- monoclinic NaAgCl₄ in No. 14: full matrix elements in PBEsol, on HSE06's bands mobility of electrons from a full-matrix-element calculation 10 cm²/(V s)
- rhombohedral CsRhTe₂ in No. 166, carriers: electrons: full matrix elements in PBEsol, on HSE06's bands mobility of electrons from a full-matrix-element calculation 930 cm²/(V s)
- orthorhombic Zn₂AlAsSe₂ in No. 36, carriers: electrons: full matrix elements in PBEsol, on HSE06's bands mobility of electrons from a full-matrix-element calculation 1000 cm²/(V s)